Task: estimate the r2SCAN result for Magnéli phase V7O13.
Answer: B0 212 GPa

Q: What does r2SCAN+rVV10 give for C5H15NO7P2 in P-1?
A: The single-crystal elastic constant C11 is 29.2 GPa, the single-crystal elastic constant C12 is 9.6 GPa, the single-crystal elastic constant C13 is 17.5 GPa, the single-crystal elastic constant C22 is 44.6 GPa, the single-crystal elastic constant C23 is 17.0 GPa and the single-crystal elastic constant C33 is 38.4 GPa.